formula, space group, functional, result
Rb₄K₂OTe₂, "I4/mmm, #139", r2SCAN+D3(BJ)-ATM, volume of the conventional unit cell (Z = 2) 637.9 Å³; volume per atom 35.44 Å³
Zr₃TiV₆Ir₂, "R3m, #160", DFT-r2SCAN, volume of the conventional unit cell (hexagonal axes) 579.8 Å³; number of formula units Z 3; volume per atom 16.11 Å³
Sr₂TiNbO₆, "P4/mmm, #123", DFT-PBE, volume of the conventional unit cell 128.6 Å³; number of atoms in the cell 10; volume per atom 12.86 Å³
Fe4CoPd2Ni, P4/mmm, EAM (force field), volume of the conventional unit cell (Z = 1) 99.87 Å³